Calculated properties

Calculations on TiFe2Ir in F-43m with r2SCAN meta-GGA yield a site moments (Ti) of -0.48 μB and a site moments (Ir) of 0.50 μB.